Calculated properties

According to r2SCAN+rVV10, Na2Ca2(CO3)3 (Amm2) has a net magnetic moment of 0.00 μB per formula unit.

At the r2SCAN+U level, Cu2Ni2O5 (Pnnm, no. 58) shows a total magnetic moment per formula unit of 8.00 μB.

According to r2SCAN+rVV10, ThW2Si2C (P4/mmm, no. 123) has a net moment of 0.00 μB/formula unit.

At the HSEsol level, NaCuS (P63/mmc, no. 194) shows a total magnetic moment of 0.00 μB/formula unit.

At the HSE06 level, VMo2O6 (P42/mnm, no. 136) shows a total magnetic moment per formula unit of 0.00 μB.

At the PBEsol level, Mn2Pd3Ni3 (P-4m2, no. 115) (remark: another spin order may be lower) shows a net magnetic moment of 9.81 μB per formula unit.

At the r2SCAN+rVV10 level, CaI2 (Fd-3m, no. 227) shows a net magnetic moment of 0.00 μB/formula unit.

At the r2SCAN level, V2BeB2 (P4/mbm, no. 127) shows a magnetic moment per formula unit of 0.00 μB.